DFT results

At the optPBE-vdW level, In4BiN3 (P-43m) shows a unit cell volume (Z = 1) of 168.0 Å³.

At the r2SCAN level, Ti₅Si (R32) shows a unit cell volume (hexagonal axes, 18 atoms) of 291.1 Å³.

At the r2SCAN+rVV10 level, CdZnInOF5 (P21/c) shows a unit cell volume (Z = 4) of 460.1 Å³ and a volume per atom of 12.78 Å³.

At the r2SCAN+rVV10 level, C₁₀H₁₄O₃ (P2₁) shows a unit cell volume of 432.0 Å³ and a number of atoms in the cell of 54.

According to PBEsol, Ga₂AsP (Cmmm) has a unit cell volume of 360.6 Å³ and a number of formula units Z of 4.

According to r2SCAN, Ta₂NbRe (Fm-3m) has a unit cell volume of 270.2 Å³ and a number of atoms in the cell of 16.

At the PBEsol level, HgGa5 (P-6m2) shows a unit cell volume of 113.2 Å³ and a number of atoms in the cell of 6.

According to rigid-ion Morse (force field), MgSiO₃ (C2/m) has a unit cell volume of 203.0 Å³ and a number of formula units Z of 4.